First-principles data

DFT (r2SCAN) run on Sc6As5Te [C2/m] finished: C_abs/V of a small sphere in water (400–700 nm) = 11 μm²/μm³, C_abs/V of a small sphere in water (700–1350 nm) = 4.4 μm²/μm³
DFT (r2SCAN) run on PbInO(AsO4) [C2/c] finished: calculated band gap E_g = 3.9 eV
r2SCAN+U+rVV10 run on FeSeF7 [P21] finished: volumetric mass density = 3.23 g/cm³, E_compound − E_competing phases = 30 meV per atom
DFT (r2SCAN) run on Y3Ga4 [Cmcm] finished: volume = 22 Å³/atom
r2SCAN+rVV10 run on Rb2KLaBr6 [P21/c] finished: centroid of the occupied La 4f PDOS (E_VBM = 0) = -0.39 eV, 4p orbital population per Br atom (occupied states) = 5.6, centroid of the occupied Br 4p PDOS (E_VBM = 0) = -0.67 eV
r2SCAN+rVV10 run on TlAgBiCl6 [C2] finished: spacing between the uppermost valence band and the next one of like spin = 0.13 eV
DFT (r2SCAN) run on Mo2IrB2 [Immm] finished: V_zz(Mo) = -1.60 ×10²¹ V/m², Mo quadrupolar coupling constant C_Q (absolute value) = 0.854 MHz, maximum molybdenum nuclear quadrupole resonance (NQR) frequency = 0.256 MHz, V_zz(B) = -0.43 ×10²¹ V/m²
r2SCAN+rVV10 run on alpha-Hg2MoO4 [C2/c] finished: static dielectric constant ε_0 = 17
hybrid DFT (HSE06) run on MgSbF5 [Immm] finished: calculated band gap E_g = 3.5 eV
DFT (r2SCAN) run on ScPd3In2 [P4/mmm] finished: average Bader charge of Sc = 1.64 e, average Bader charge of Pd = -0.90 e, average Bader charge of In = 0.53 e
DFT (r2SCAN) run on UAgCu4 [F-43m] (remark: not the ground state) finished: electronic DOS in a window of about ±0.2 eV centered on the Fermi energy = 1.344 states/eV per atom, near-E_F spin polarization = 60.64 %, maximum local spin moment = 2.107 μ_B
r2SCAN+rVV10 run on (C4H4N2)(C4H4O4) [P-1] finished: hull distance = 248 meV per atom, atomisation energy per atom = 4.98 eV/atom, volumetric mass density = 1.62 g/cm³
DFT (r2SCAN) run on Mg5HfPd6 [Immm] finished: 5d orbital population per Hf atom (occupied states) = 3.0, DOS-weighted average of E − E_F over occupied Hf 5d states = -3.19 eV, 4d orbital population per Pd atom (occupied states) = 9.5, DOS-weighted average of E − E_F over occupied Pd 4d states = -3.45 eV
DFT (r2SCAN) run on Au8Zn2Sb [C2/m] finished: worst-axis resistivity scaling figure of merit ρ_0 × λ = 15.3 ×10⁻¹⁶ Ω m²
r2SCAN+rVV10 run on R-3m RbPrSe2(0001) on P-3m1 CaI2(0001) finished: interfacial work of separation = 0.149 J/m2, shortest nearest-neighbour distance across the interface = 3.82 angstrom, potential step due to the interface dipole = -0.503 eV
DFT (r2SCAN) run on B2 YTl finished: ħω_p = 4.3 eV, rms Fermi velocity √⟨v_F²⟩ = 0.53 ×10⁶ m/s, spin-summed Fermi-level DOS = 0.67 per eV per atom, Eliashberg coupling constant λ = 0.34, transport electron-phonon coupling constant = 0.56, phonon energy at which the cumulative transport electron-phonon coupling reaches half its total = 7.1 meV
DFT (r2SCAN) run on Ag6SiO4(SO4) [I41/amd] finished: phonon mean free path at which the normalized cumulative κ_L reaches 0.5 (BTE with r2SCAN, T = 300 K) = 10.6 nm, relative weight of four-phonon processes in the scattering of heat-conducting phonons at 300 K (r2SCAN Boltzmann transport) = 16.4 %
DFT (r2SCAN) run on Zr3AsP2 [P63/mmc] finished: V_zz(As) = -0.83 ×10²¹ V/m², As-site field-gradient asymmetry parameter = 0.00, As quadrupolar coupling constant C_Q (absolute value) = 6.24 MHz, maximum arsenic nuclear quadrupole resonance (NQR) frequency = 3.12 MHz, V_zz(P) = 0.50 ×10²¹ V/m², P-site field-gradient asymmetry parameter = 0.00
DFT (r2SCAN) run on Mg4In7Ga [P-1] finished: unscreened Drude plasma frequency ħω_p = 6.91 eV, lowest bare plasma energy over all polarisations = 6.64 eV, first (lowest) plasmon energy = 11.53 eV, LSPR quality factor −ε′/ε″ (λ = 633 nm) = 2.0, solar absorptivity of the opaque material = 12 %, daylight transmittance of a 10 nm film = 13 %
DFT (r2SCAN) run on ScHf2Pd3 [Imma] finished: E_form = -0.7 eV/atom
r2SCAN+rVV10 run on Mg2HgCdSe4 [I-42m] finished: elastic shear modulus = 15.1 GPa, Young's modulus = 41.2 GPa, ν = 0.37, volumetric mass density = 5.15 g/cm³, bulk modulus = 51.8 GPa, universal anisotropy factor A_U = 1.3
r2SCAN+rVV10 with HSE06 band edges run on P4/mmm FePt(100)/Pnma ThS2(001) contact (remark: this method failed a lab check: a barrier's change between two metals on one substrate) finished: electron injection barrier = 0.53 eV, hole injection barrier = 1.12 eV
DFT (r2SCAN) run on Sr2MgAu3Al4 [P-4m2] finished: calculated band gap in the presence of spin-orbit coupling = 0.00 eV
vdW-DF3-opt1 run on Rb2PdS2 [Cmc21] (remark: doubtful) finished: directional harmonic mean hole mass ⟨1/m_h*⟩⁻¹ = 1.717 m_0
AK13 run on Cs2KRbCa4Sb4 [I4mm] finished: relative permittivity ε_r (electronic contribution, averaged over directions) = 4.789, orientationally averaged refractive index in the long-wavelength limit = 2.188
DFT (r2SCAN) run on Nb3Fe8In [P3m1] (remark: metallic, and in good metals electrons carry most of the heat) finished: Pugh's ratio B/G = 1.84, v_l = 5.58 km s⁻¹, S-wave velocity V_S = 3.13 km s⁻¹, average sound velocity = 3.49 km s⁻¹, characteristic Debye temperature Θ = 433 K, minimal lattice thermal conductivity (k_min) = 1.1 W m⁻¹ K⁻¹
Boltzmann equation in r2SCAN+rVV10, with Sr's mass set to 137.3 run on SrCaMgBi2 [Cmc21], temperature: 300, mass of: Sr, mass: 137.3 finished: κ_l,avg (300 K, BTE, r2SCAN, mass of one element modified) = 1.54 W m⁻¹ K⁻¹, lattice thermal conductivity along the most conductive direction at 300 K (BTE, r2SCAN, atomic mass of one element changed) = 2.15 W m⁻¹ K⁻¹, smallest principal component of the lattice thermal conductivity tensor at 300 K from the Boltzmann transport equation with r²SCAN and a modified mass for one element = 1.00 W m⁻¹ K⁻¹, κ_L,max/κ_L,min at 300 K (r²SCAN, BTE, mass of one element modified) = 2.16, κ_lat (avg., isotopically pure, 300 K, r2SCAN-BTE, mass of one element modified) = 1.57 W m⁻¹ K⁻¹, mean fractional linewidth ⟨Γ/ω⟩ at T = 300 K from the phonon BTE (r2SCAN, one element assigned a different mass) = 1.79 %
DFT (r2SCAN) run on La4IrAg [F-43m] finished: elastic shear modulus = 6.0 GPa, Young's modulus = 17.2 GPa, ν = 0.44, volumetric mass density = 7.98 g/cm³, bulk modulus = 51.2 GPa, universal anisotropy factor A_U = 9.7
hybrid DFT (HSE06) run on Nb4Cu3 [P6/mmm] finished: elastic stiffness c33 = 346.8 GPa, elastic stiffness c44 = 66.25 GPa, Poisson's ratio (Hill) = 0.342, aggregate compressional wave velocity V_P = 5.415 km s⁻¹, S-wave velocity of the polycrystalline material = 2.656 km s⁻¹, θ_D^el = 358.3 K
r2SCAN+U run on Bi2ZnCrO6 [Cm] finished: C11 = 173 GPa, C12 = 90.3 GPa, C13 = 66.8 GPa, C22 = 172 GPa, C23 = 71.9 GPa, C33 = 95.5 GPa
DFT-PBEsol run on Mg2Zn5S7 [R3m], lattice fixed to that of Mg2Cd5S7 finished: wavenumber of the lowest-lying optical phonon at the Brillouin zone centre (negative if imaginary) = 33.00 1/cm
DFT (r2SCAN) run on Ba4Ag3Te [Pm] finished: elastic shear modulus = 10.2 GPa, Young's modulus = 26.8 GPa, ν = 0.31, volumetric mass density = 5.52 g/cm³, bulk modulus = 23.4 GPa, universal anisotropy factor A_U = 0.78